Calculated properties

DFT-LDA predicts that a Se atom occupying a N lattice site (site 3 of 3) in Y₂C₃N₆ (C2/m, #12) (1-in-18 replacement) has a net μ_spin per cell of 1 Bohr magnetons and a largest single-site spin moment (m_max) of 0.116 Bohr magnetons.

MACE-MPA-0+D3(BJ) (machine-learned potential) predicts that Cs4H4TeS3 (Cm) has a wavenumber of the lowest-lying optical phonon at the Brillouin zone centre (negative if imaginary) of -207.8 cm⁻¹.

HSE06 hybrid DFT predicts that substitutional In neighboring interstitial F in elemental silicon (Si) has an association energy for E_F at the VBM (isolated defects minus complex) of 0.64 eV, an association energy for E_F at midgap (isolated defects minus complex) of 0.78 eV, an association energy for E_F at the CBM (isolated defects minus complex) of 0.10 eV and an association energy for neutral defects (isolated defects minus complex) of 1.79 eV.

r2SCAN meta-GGA predicts that the (100) surface of Y₅Au₂Si₂ (yttrium gold silicide) (Cmce, #64) has a work function φ of 3.97 eV.